{"compound": "hexagonal Bi2Nb3S6", "space_group": "P63/mcm, No. 193", "method": "r2SCAN meta-GGA", "Re(ε) at 633 nm": 9.0, "imaginary part of the dielectric function at 633 nm": 11}
{"compound": "Ga3Al4", "space_group": "Immm", "method": "r2SCAN meta-GGA", "Re(ε) at 633 nm": -64, "imaginary part of the dielectric function at 633 nm": 23}
{"compound": "rhombohedral CPtTi2", "space_group": "R-3m, No. 166", "method": "r2SCAN meta-GGA", "Re(ε) at 633 nm": 4.6, "imaginary part of the dielectric function at 633 nm": 11}
{"compound": "tetragonal Ga2IrZr2", "space_group": "P4/mbm, No. 127", "method": "r2SCAN meta-GGA", "Re(ε) at 633 nm": 7.3, "imaginary part of the dielectric function at 633 nm": 19}
{"compound": "tetragonal CoMoNb2", "space_group": "P4/mmm, No. 123", "method": "r2SCAN meta-GGA", "Re(ε) at 633 nm": 2.7, "imaginary part of the dielectric function at 633 nm": 42}
{"compound": "Ti3Cu4", "space_group": "I4/mmm", "method": "r2SCAN meta-GGA", "Re(ε) at 633 nm": 3.6, "imaginary part of the dielectric function at 633 nm": 25}
{"compound": "tetragonal Au2Si2Sr", "space_group": "P4/nmm, No. 129", "method": "r2SCAN meta-GGA", "Re(ε) at 633 nm": -4.5, "imaginary part of the dielectric function at 633 nm": 13}
{"compound": "cubic CrRhTaTi", "space_group": "F-43m, No. 216", "method": "r2SCAN meta-GGA", "Re(ε) at 633 nm": 17, "imaginary part of the dielectric function at 633 nm": 43}
{"compound": "tetragonal CaCu4Zn4", "space_group": "I4/m, No. 87", "method": "r2SCAN meta-GGA", "Re(ε) at 633 nm": -15, "imaginary part of the dielectric function at 633 nm": 9.6}
{"compound": "ErMnGe", "space_group": "Pnma", "method": "r2SCAN meta-GGA", "Re(ε) at 633 nm": 4.1, "imaginary part of the dielectric function at 633 nm": 14}
{"compound": "rhombohedral InPt8Y3", "space_group": "R3m, No. 160", "method": "r2SCAN meta-GGA", "Re(ε) at 633 nm": 9.3, "imaginary part of the dielectric function at 633 nm": 27}
{"compound": "hexagonal IrScSi", "space_group": "P-62m, No. 189", "method": "r2SCAN meta-GGA", "Re(ε) at 633 nm": 4.5, "imaginary part of the dielectric function at 633 nm": 17}
{"compound": "Zr2NbPt", "space_group": "P4/mmm", "method": "r2SCAN meta-GGA", "Re(ε) at 633 nm": -11, "imaginary part of the dielectric function at 633 nm": 26}
{"compound": "Cr2CoIr", "space_group": "P4/mmm", "method": "r2SCAN meta-GGA", "Re(ε) at 633 nm": 7.7, "imaginary part of the dielectric function at 633 nm": 28}
{"compound": "CrRh2Au", "space_group": "P4/mmm", "method": "r2SCAN meta-GGA", "Re(ε) at 633 nm": -17, "imaginary part of the dielectric function at 633 nm": 34}
{"compound": "TaNi6Zn", "space_group": "P-6m2", "method": "r2SCAN meta-GGA", "Re(ε) at 633 nm": -2.8, "imaginary part of the dielectric function at 633 nm": 31}